Computed values

formula	space group	method	result
BaIn₂Te₄	Cccm	r²SCAN+rVV10	average self-force constant of Ba 50 N/m; average self-force constant of In 114 N/m; average self-force constant of Te 84 N/m
NiTi₂O₅	Cmcm	r²SCAN+U	average self-force constant of Ni 182 N/m; average self-force constant of Ti 354 N/m; average self-force constant of O 218 N/m